Task: estimate the DFT (r2SCAN) result for a (111) slab of Cu7Rh (Fm-3m, cubic).
Answer: adsorption energy of whole CH4 in r2SCAN -0.13 eV and energy of CH4's fragments side by side in r2SCAN 0.23 eV